Computed values

[PET-OMat-S (machine-learned potential)] hexagonal carborundum (SiC) (P-6m2, No. 187): unit cell volume (Z = 1) = 18.30 Å³
[PET-OMAD-S (machine-learned potential)] orthorhombic Al6CuPt2Ti3 (Imm2, No. 44): unit cell volume = 355.7 Å³, number of formula units Z = 2, volume per atom = 14.82 Å³